Simulation summary

crystal & space group & system & theory & result \\
\hline
Cu2InAl3 & P-4m2 & - & r2SCAN meta-GGA & plasma frequency 7.77 eV; rms Fermi velocity 12.2 ×10⁵ m/s; resistivity times mean free path 10.3 ×10⁻¹⁶ Ω m²; lowest plasma frequency 7.31 eV; highest plasma frequency 7.99 eV; resistivity times mean free path along best axis 9.79 ×10⁻¹⁶ Ω m² \\
Ba3 Bi1 P1 & Pnma & - & r2SCAN+rVV10 & elastic constant (C44) 11.2 GPa; elastic constant (C55) 15.8 GPa; elastic constant (C66) 14.9 GPa \\
TlLaGeSe4 & Pbca & V on Ge's site & r2SCAN+rVV10 with HSE06 band edges & emission width at 300 K (electron capture at charge +1) 0.31 eV \\
orthorhombic perovskite SrZrO$_{3}$ & Pnma & holes & HSE06 with spin–orbit coupling & Seebeck coefficient at 900 K (doping 1e+18 per cm³) 899 μV/K; Seebeck coefficient at 900 K (doping 1e+19 per cm³) 701 μV/K; Seebeck coefficient at 900 K (doping 1e+20 per cm³) 503 μV/K; Seebeck coefficient at 900 K (doping 1e+21 per cm³) 305 μV/K \\